Calculated properties

We ran GGA-PBEsol on Ca$_{2}$Pt$_{2}$Zn [Immm, #71] and found that its cell volume (Z = 2) is 204.2 Å³.
When Al$_{2}$SbAs [P-4m2, #115] is calculated with r²SCAN+rVV10, the unit cell volume is 412.5 Å³, the number of formula units Z is 4 and the volume per atom is 25.78 Å³.
When MgHgSe$_{2}$ [Pmn2$_{1}$, #31] is calculated with HISS, the unit-cell volume (8 atoms) is 203.3 Å³.
We ran GGA-PBEsol on Cu$_{2}$Mn$_{2}$AsSb [P4mm, #99] (remark: not the ground state) and found that its unit cell volume is 91.10 Å³, its number of formula units Z is 1 and its volume per atom is 15.18 Å³.
We ran r²SCAN on SiN$_{2}$ [Pa-3, #205] and found that its volume of the conventional unit cell (12 atoms) is 87.48 Å³.
We ran PET-MAD-S 1.6 (machine-learned potential) on SrMg2Bi2 [P-3m1] and found that its volume of the unit cell is 162.1 Å³ and its number of atoms in the cell is 5.
We ran optB88-vdW on CsRbH$_{2}$ [P4/mmm, #123] and found that its unit-cell volume is 118.0 Å³, its number of formula units Z is 1 and its volume per atom is 29.50 Å³.
When D024 ZrPd$_{3}$ [P6$_{3}$/mmc, #194] is calculated with vdW-DF3-opt2, the volume of the unit cell (16 atoms) is 255.2 Å³.
When Rb$_{3}$ScPu$_{2}$Te$_{6}$ [C2/m, #12] is calculated with r²SCAN+rVV10, the unit cell volume is 886.8 Å³ and the number of formula units Z is 2.
When BiScTe$_{3}$ [P2$_{1}$/m, #11] is calculated with r²SCAN+rVV10, the unit-cell volume is 672.0 Å³, the number of formula units Z is 4 and the volume per atom is 33.60 Å³.
When SrZn$_{2}$PAs [P3m1, #156] is calculated with LDA, the conventional cell volume (5 atoms) is 100.6 Å³.
When NbVW$_{2}$O$_{10}$ [C2, #5] is calculated with PET-OMat-S (machine-learned potential), the conventional cell volume is 355.5 Å³ and the number of formula units Z is 2.
When GaAl5As3P3 [Pmm2] is calculated with r²SCAN+D3(BJ), the unit cell volume is 257.4 Å³ and the number of atoms in the cell is 12.
When Rb$_{3}$Li$_{3}$As$_{2}$ [R-3m, #166] is calculated with r²SCAN+rVV10, the volume of the conventional unit cell (hexagonal axes) is 730.3 Å³, the number of atoms in the cell is 24 and the volume per atom is 30.43 Å³.
When BaCuSF [P4/nmm] is calculated with revPBE+D3, the volume of the unit cell is 148.3 Å³ and the number of atoms in the cell is 8.
We ran vdW-DF-C09 on Bi$_{2}$Sb$_{2}$Se$_{3}$ [R-3m, #166] and found that its cell volume V (hexagonal axes) is 618.4 Å³ and its number of atoms in the cell is 21.
We ran GGA-PBE on delafossite copper scandium oxide [R-3m, #166] and found that its unit cell volume (hexagonal axes) is 157.2 Å³ and its number of atoms in the cell is 12.
When Sc$_{4}$SbS$_{4}$ [I4/m, #87] is calculated with optB86b-vdW, the unit-cell volume is 375.6 Å³ and the number of atoms in the cell is 18.
We ran HSE on Rb$_{2}$MgCl$_{2}$Br$_{2}$ [I4/mmm, #139] and found that its unit cell volume (Z = 2) is 438.1 Å³ and its volume per atom is 31.29 Å³.
We ran PBE0 on GdRh$_{2}$ [Fd-3m, #227] and found that its unit cell volume is 423.6 Å³ and its number of formula units Z is 8.
We ran PET-OMAD-S (machine-learned potential) on CaLa$_{2}$Hf [P-3m1, #164] and found that its cell volume (Z = 1) is 126.3 Å³.
When CaY$_{2}$S$_{4}$ [Cmmm, #65] is calculated with r²SCAN+rVV10, the conventional cell volume (Z = 2) is 338.5 Å³ and the volume per atom is 24.18 Å³.
We ran EAM (force field) on L12-ordered Au$_{3}$Cu and found that its volume of the unit cell (4 atoms) is 61.21 Å³.
We ran MACE-MPA-0 (machine-learned potential) on B-tantalum pentoxide and found that its volume of the conventional unit cell is 346.3 Å³ and its number of atoms in the cell is 28.
When LiZnN (lithium zinc nitride) [F-43m, #216] is calculated with PET-OMAD-S (machine-learned potential), the volume of the unit cell is 114.4 Å³, the number of formula units Z is 4 and the volume per atom is 9.532 Å³.
When Sc4TiO8 [C2/m] is calculated with rigid-ion Morse (force field) (remark: doubtful: it relaxed to a cell whose proportions differ from the given one's by over 8%), the unit-cell volume (Z = 2) is 345.3 Å³.
When LaAlGe (lanthanum aluminum germanide) [I4$_{1}$md, #109] is calculated with PET-OMAD-S (machine-learned potential), the cell volume V (12 atoms) is 275.0 Å³.
When KInSe$_{2}$ [C2/c, #15] is calculated with r²SCAN0, the cell volume (Z = 16) is 2037 Å³.
We ran r²SCAN on TiIrO$_{4}$ [Cmmm, #65] and found that its volume of the conventional unit cell is 127.2 Å³ and its number of atoms in the cell is 12.
When alpha-tetraphosphorus trisulfide diiodide is calculated with r²SCAN+rVV10, the cell volume (Z = 4) is 1041 Å³.
When Sn$_{2}$ZrTiO$_{6}$ [Fm-3m, #225] is calculated with r²SCAN, the cell volume V is 523.9 Å³, the number of formula units Z is 4 and the volume per atom is 13.10 Å³.
We ran GGA-PBEsol on CrMoN2 [Pmm2] and found that its unit cell volume (Z = 1) is 35.60 Å³.